DFT results

Q: What does GGA-PBEsol give for NbWPtCu (Pmm2) (at 8 GPa)?
A: The electronic DOS in a window of about ±0.2 eV centered on the Fermi energy is 0.677 states/eV per atom and the Fermi-surface average of vF is 3.937 10⁵ m/s.

Q: What does GGA-PBEsol give for Ta2BeNb3 (R-3m)?
A: The electronic DOS in a window of about ±0.2 eV centered on the Fermi energy is 0.913 states/eV per atom, the G_VRH is 53.32 GPa, the VRH-averaged elastic modulus E is 145.7 GPa, the elastic constant C11 is 261.7 GPa, the elastic constant C12 is 143.6 GPa and the elastic constant C13 is 140.0 GPa.

Q: What does HSE give for IrGe2 (Fm-3m) (on the lattice of IrSn2)?
A: The electronic DOS in a window of about ±0.2 eV centered on the Fermi energy is 0.396 states/eV per atom and the Fermi-surface average of vF is 7.624 10⁵ m/s.

Task: estimate the vdW-DF-C09 result for Hf3N (P6_322).
Answer: electronic DOS in a window of about ±0.2 eV centered on the Fermi energy 0.433 states/eV per atom

Task: estimate the GGA-PBEsol result for a (010)-oriented Ta2Co3Cu3 surface (Cm) (9.0 Å film).
Answer: electronic DOS in a window of about ±0.2 eV centered on the Fermi energy 0.888 states/eV per atom

Task: estimate the HSE12s result for Zr4Ti2VBi (Amm2).
Answer: electronic DOS in a window of about ±0.2 eV centered on the Fermi energy 0.654 states/eV per atom

Task: estimate the TM result for KTiCl3 (P6_3/mmc).
Answer: electronic DOS in a window of about ±0.2 eV centered on the Fermi energy 0.369 states/eV per atom, spin polarisation in the vicinity of the Fermi level 84.02 % and maximum local spin moment 0.882 μB

Task: estimate the OFR2 result for Pb2CaBiBr2Cl (P4/mmm).
Answer: electronic DOS in a window of about ±0.2 eV centered on the Fermi energy 0.156 states/eV per atom